Calculated properties

According to SevenNet-0 (machine-learned potential), GdRhH6 (R-3m) has a bulk modulus of 64 GPa. According to r²SCAN, weberite-type La3TaO7 (Cmcm) has a bulk modulus of 131 GPa.